{"formula": "Bi₃Hf", "sg": "No. 63", "xc": "HISS", "volume of the conventional unit cell (16 atoms) [Å³]": 440.6, "volume per atom [Å³]": 27.54}
{"formula": "VNbO₅", "sg": "No. 8", "xc": "DFT-r2SCAN", "volume of the conventional unit cell [Å³]": 183.0, "number of atoms in the cell": 14}
{"formula": "Cd4S2SeTe", "sg": "Cm", "xc": "Stillinger-Weber (force field)", "volume of the conventional unit cell (16 atoms) [Å³]": 442.6}
{"formula": "AlIn₂P₂As", "sg": "No. 156", "xc": "PET-OMat-S (machine-learned potential)", "volume of the conventional unit cell [Å³]": 152.5, "number of atoms in the cell": 6}
{"formula": "SnGe2SiO8", "sg": "P-1", "xc": "DFT-PBEsol", "volume of the conventional unit cell (12 atoms) [Å³]": 115.8}
{"formula": "Sr₄Te₃S", "sg": "No. 221", "xc": "DFT-PBEsol", "volume of the conventional unit cell [Å³]": 271.3, "number of atoms in the cell": 8}
{"formula": "Cr₂FeKSe₄", "sg": "No. 166", "xc": "DFT-r2SCAN", "volume of the conventional unit cell (hexagonal axes) [Å³]": 493.2, "number of atoms in the cell": 24}
{"formula": "rock-salt CsF", "sg": "Fm-3m", "xc": "PET-OMAD-S (machine-learned potential)", "volume of the conventional unit cell [Å³]": 210.2, "number of formula units Z": 4, "volume per atom [Å³]": 26.27}
{"formula": "CuTi₂", "sg": "No. 139", "xc": "DFT-r2SCAN", "volume of the conventional unit cell [Å³]": 91.48, "number of formula units Z": 2, "volume per atom [Å³]": 15.25}
{"formula": "beta-UO₃", "sg": "No. 4", "xc": "AM05", "volume of the conventional unit cell (40 atoms) [Å³]": 614.8, "volume per atom [Å³]": 15.37}
{"formula": "C₂H₂Cl₄", "sg": "No. 14", "xc": "DFT (LDA)", "volume of the conventional unit cell [Å³]": 244.9, "number of atoms in the cell": 16}
{"formula": "BaAs3", "sg": "P21/c", "xc": "SevenNet-0 (machine-learned potential)", "volume of the conventional unit cell [Å³]": 454.7, "number of formula units Z": 4}